First-principles data

Compound  Space group  Method  Result
IrPdGe2  Pmc21  PET-OMat-S (machine-learned potential)  unit-cell volume 130.2 Å³; number of formula units Z 2
SrMg2O3  Immm  PBE0  unit cell volume (12 atoms) 146.2 Å³; volume per atom 12.18 Å³
SiTe2  Ibam  HSE06  unit cell volume 486.5 Å³; number of atoms in the cell 12
Mg5TeSe4  Immm  PBEsol  unit cell volume 426.7 Å³; number of formula units Z 2
Zn8Sn  I4/mmm  MS1  cell volume (18 atoms) 286.1 Å³
Pb2SnZnSe4  Pm  r²SCAN  volume of the unit cell (8 atoms) 251.5 Å³
Mg2TiSnO6  R3  MACE-MPA-0 (machine-learned potential)  unit cell volume (hexagonal axes) 336.4 Å³; number of formula units Z 3
wurtzite aluminium antimonide  -  PBE  volume of the unit cell (Z = 2) 120.6 Å³
orthorhombic TiTaB4  Immm  r²SCAN  volume of the unit cell (Z = 2) 105.7 Å³
YMg4Cu  Cmmm  r²SCAN  unit cell volume 1054 Å³; number of atoms in the cell 48
monoclinic FeScTiO5  P2_1/c  r2SCAN+U  volume of the unit cell 350.7 Å³; number of atoms in the cell 32
monoclinic USb2S6  C2/m  r2SCAN+rVV10  cell volume 469.3 Å³; number of formula units Z 2; volume per atom 26.07 Å³